C [Fd-3m], Al on C's site next to Sn on C's site / HSE06 / (+/0) charge transition level above the VBM 3.30 eV / (+/0) charge transition level below the CBM 2.00 eV / (0/-) charge transition level above the VBM 3.55 eV / (0/-) charge transition level below the CBM 1.76 eV
NbVZn4 [No. 216] / r2SCAN / volume-specific absorption cross-section σ_abs/V of a small sphere in H₂O (400–700 nm) 12 μm²/μm³ / volume-specific absorption cross-section σ_abs/V of a small sphere in H₂O (700–1350 nm) 4.4 μm²/μm³
CaIrCuSi2 [No. 119] / r2SCAN (remark: metallic, and in good metals electrons carry most of the heat) / electronic contribution to the thermal conductivity at 300 K (Wiedemann–Franz law) 53 W/m·K / Pugh's ductility index (B/G) 2.13 / longitudinal sound velocity 5.34 km/s / transverse speed of sound 2.87 km/s / Debye sound velocity v_D 3.20 km/s / Debye characteristic temperature 375 K / minimal lattice thermal conductivity (k_min) 0.95 W/m·K
YSc4N5 [No. 166] / r2SCAN / average volume per atom 12.0 Å³ per atom